DFT results

Mg<sub>2</sub>Al<sub>3</sub>CrS<sub>8</sub> (space group R-3m) | r2SCAN | modulus of rigidity: 39 GPa | Young's modulus: 103 GPa
LaMnAl6 (space group P4/mmm), spins alternating (001) planes | PBEsol+SOC | magnetic moment: 0.0 μB/atom
Zr2Mo2Si (space group C2/c) | the learned potential PET-MAD, at its own relaxed structure and not DFT's | mean atomic volume of the MLFF-optimized structure: 18.30 Å3/atom | formation energy ΔE<sub>f</sub> with structures relaxed and evaluated by a machine-learned interatomic potential: -0.286 eV/atom | machine-learned force field energy above the hull of competing phases at MLFF-optimised geometries: 247 meV atom⁻¹
ordered Na<sub>0.5</sub>Li<sub>0.5</sub>NiF<sub>3</sub> (space group R3) | HSE06 | calculated E<sub>g</sub>: 6.3 eV
tetragonal thallium indium diselenide | DD-r²SCANH with spin-orbit coupling | bandgap difference (lowest direct − fundamental, DD-r2SCANH): 0.00 eV
TlSb<sub>2</sub> (space group P6/mmm) | PBEsol | formation energy per atom: 0.0 eV/atom
Ti2Pt2GaSb (space group I-42d) | r2SCAN | r.m.s. amplitude of thermal vibration of Ti along the c-axis at T = 298 K: 0.066 Å | rms thermal displacement of Ti atoms normal to the c axis at 298 K: 0.067 Å | r.m.s. amplitude of thermal vibration of Pt along the c-axis at T = 298 K: 0.066 Å | rms thermal displacement of Pt atoms normal to the c axis at 298 K: 0.065 Å | r.m.s. amplitude of thermal vibration of Ga along the c-axis at T = 298 K: 0.072 Å | rms thermal displacement of Ga atoms normal to the c axis at 298 K: 0.075 Å
indium gallium zinc oxide (space group R3m), Ag substitutional on Zn (Ag<sub>Zn</sub>), under the most favorable growth conditions for the defect | r²SCAN with HSE06 band edges | formation energy for E<sub>F</sub> in the middle of the band gap: 1.87 eV